Sc3Pt4 [R-3] by r2SCAN => energy above hull (E_hull) 4 meV/atom, cohesive energy 6.24 eV per atom, DOS at EF 0.40 per eV per atom, bare Sommerfeld coefficient 6.51 mJ/(mol K²), ρ_calc 12.44 g/cm^3, E_form (SOC) -1.234 eV per atom
Ba2 Cu1 O7 Si2 [P-42₁m, No. 113] by r2SCAN => heat capacity at constant volume (50 K) 50 J/(mol K), heat capacity at constant volume (100 K) 109 J/(mol K), heat capacity at constant volume (200 K) 178 J/(mol K), heat capacity at constant volume (298 K) 217 J/(mol K), heat capacity at constant volume (600 K) 269 J/(mol K), heat capacity at constant volume (1000 K) 287 J/(mol K)
Ag2 B1 Ga1 Se4 [I-4, No. 82] by r2SCAN => S_vib(50 K) 53.6 J/(mol K), S_vib(100 K) 122.4 J/(mol K), S_vib(200 K) 224.8 J/(mol K), S_vib(298 K) 295.2 J/(mol K), S_vib(600 K) 427.2 J/(mol K), S_vib(1000 K) 527.2 J/(mol K)
Mg2Ir3Sn [P-3m1] by r2SCAN => energy above hull (E_hull) 0.0 meV/atom, cohesive energy 5.10 eV per atom, DOS at EF 0.19 per eV per atom, bare Sommerfeld coefficient 2.64 mJ/(mol K²), ρ_calc 13.43 g/cm^3, E_form (SOC) -0.397 eV per atom
F6 Ge2 Sr1 [C2/c, No. 15] by r2SCAN => heat capacity at constant volume (50 K) 66.6 J/(mol K), heat capacity at constant volume (100 K) 119.7 J/(mol K), heat capacity at constant volume (200 K) 174.6 J/(mol K), heat capacity at constant volume (298 K) 197.1 J/(mol K), heat capacity at constant volume (600 K) 216.9 J/(mol K), heat capacity at constant volume (1000 K) 221.4 J/(mol K)
Cl8 Co1 Li6 [Fm-3m, No. 225] by r²SCAN+U => heat capacity at constant volume (50 K) 76 J/(mol K), heat capacity at constant volume (100 K) 212 J/(mol K), heat capacity at constant volume (200 K) 316 J/(mol K), heat capacity at constant volume (298 K) 346 J/(mol K), heat capacity at constant volume (600 K) 368 J/(mol K), heat capacity at constant volume (1000 K) 372 J/(mol K)
Al3 Pt1 Si2 Y3 [P-62m, No. 189] by r2SCAN => energy above hull (E_hull) 0.0 meV/atom, cohesive energy 5.18 eV per atom, DOS at EF 0.41 per eV per atom, bare Sommerfeld coefficient 8.64 mJ/(mol K²), ρ_calc 5.71 g/cm^3, E_form (SOC) -0.941 eV per atom
TiRhIrIn [I-4m2] by r2SCAN => energy above hull (E_hull) 20 meV/atom, cohesive energy 5.64 eV per atom, DOS at EF 0.28 per eV per atom, bare Sommerfeld coefficient 2.60 mJ/(mol K²), ρ_calc 12.2 g/cm^3, E_form (SOC) -0.721 eV per atom
amorphous Ti₀.₅₃Zr₀.₄₇ by r2SCAN (remark: a learned potential made the glass; some cells are partly ordered) => lattice vibrational entropy at 300 K 4.28 k_B per atom, vibrational zero-point energy 29.0 meV/atom
Hf1 Mn8 Mo3 [P3m1, No. 156] by r2SCAN => energy above hull (E_hull) 73 meV/atom, cohesive energy 4.07 eV per atom, DOS at EF 0.69 per eV per atom, bare Sommerfeld coefficient 19.4 mJ/(mol K²), ρ_calc 8.83 g/cm^3, E_form (SOC) 0.023 eV per atom
chalcopyrite CdSiSb₂ by r²SCAN+rVV10 => heat capacity at constant volume (50 K) 39.6 J/(mol K), heat capacity at constant volume (100 K) 65.6 J/(mol K), heat capacity at constant volume (200 K) 86.4 J/(mol K), heat capacity at constant volume (298 K) 93.2 J/(mol K), heat capacity at constant volume (600 K) 98.0 J/(mol K), heat capacity at constant volume (1000 K) 99.2 J/(mol K)
C2 Sn1 Ti4 Zn1 [P-6m2, No. 187] by r2SCAN => energy above hull (E_hull) 35 meV/atom, cohesive energy 5.55 eV per atom, DOS at EF 0.32 per eV per atom, bare Sommerfeld coefficient 6.08 mJ/(mol K²), ρ_calc 5.80 g/cm^3, E_form (SOC) -0.710 eV per atom
Ga4 Pt2 Zr3 [C2/m, No. 12] by r2SCAN => energy above hull (E_hull) 67 meV/atom, cohesive energy 5.29 eV per atom, DOS at EF 0.36 per eV per atom, bare Sommerfeld coefficient 7.74 mJ/(mol K²), ρ_calc 10.02 g/cm^3, E_form (SOC) -0.864 eV per atom
Cr2 O8 Po1 Sn1 [Cmmm, No. 65] by r²SCAN+U => energy above hull (E_hull) 116 meV/atom, DOS at EF 0.26 per eV per atom, bare Sommerfeld coefficient 7.4 mJ/(mol K²), ρ_calc 6.79 g/cm^3, E_form (SOC) -1.649 eV per atom
Au2Ga2Bi [I4/mmm] by r2SCAN => energy above hull (E_hull) 97 meV/atom, cohesive energy 3.04 eV per atom, DOS at EF 0.37 per eV per atom, bare Sommerfeld coefficient 4.40 mJ/(mol K²), ρ_calc 12.12 g/cm^3, E_form (SOC) -0.081 eV per atom
Ni1 Sb2 Zr2 [P6₃/mmc, No. 194] by r2SCAN => energy above hull (E_hull) 78 meV/atom, cohesive energy 4.92 eV per atom, DOS at EF 0.22 per eV per atom, bare Sommerfeld coefficient 2.60 mJ/(mol K²), ρ_calc 7.76 g/cm^3, E_form (SOC) -0.695 eV per atom